K2CdTiO4 (I-4, no. 82) by r²SCAN -> cell volume V 277.1 Å³, number of formula units Z 2
BaPbZr2O6 (Pmm2, no. 25) by LDA -> cell volume V 140.8 Å³, number of atoms in the cell 10, volume per atom 14.08 Å³
VCo2NiSi2 (Pmc21, no. 26) by SevenNet-0 (machine-learned potential) -> cell volume V 139.8 Å³, number of formula units Z 2
Ca4EuNi5 (P21/m, no. 11) by PBE+U -> cell volume V (Z = 2) 446.0 Å³, volume per atom 22.30 Å³
Ti2Ni (I4/mcm, no. 140) by MEAM (force field) -> cell volume V 181.3 Å³, number of atoms in the cell 12, volume per atom 15.11 Å³
SrInSnH (P3m1, no. 156) by r²SCAN -> cell volume V (4 atoms) 99.25 Å³
Fe3Zn4 (C2/m) by MACE-MPA-0 (machine-learned potential) (remark: doubtful: it relaxed to a cell whose proportions differ from the given one's by over 8%) -> cell volume V 180.5 Å³, number of atoms in the cell 14
NbPtSe4 (P2/m, no. 10) by r²SCAN+rVV10 -> cell volume V (6 atoms) 136.3 Å³, volume per atom 22.71 Å³